First-principles data

## ordered Hf$_{0.5}$Ti$_{0.5}$Zn (space group #123)
r2SCAN results
mean Bader charge (Hf): 1.07 e
mean Bader charge (Ti): 0.98 e
mean Bader charge (Zn): -1.02 e